Calculated properties

mBEEF gives the Te(Sb) defect (site 4 of 5) in Al3Ga3PSb5 (space group Pmm2, No. 25) (1-in-10 replacement) a theoretical largest eigenvalue gap in the neighborhood of the Fermi level of 0.799 eV and a theoretical energy gap between occupied and unoccupied states of 0.000 eV.

r²SCAN gives Al4Ge2NiY (space group R-3m, No. 166) a PDOS(E_F) of yttrium 4d orbitals per eV per atom of Y of 0.13, a PDOS(E_F) of nickel 3d orbitals per eV per atom of Ni of 0.13, a PDOS(E_F) of aluminum 3p orbitals per eV per atom of Al of 0.12, a PDOS(E_F) of germanium 4s orbitals per eV per atom of Ge of 0.005 and a PDOS(E_F) of germanium 4p orbitals per eV per atom of Ge of 0.15.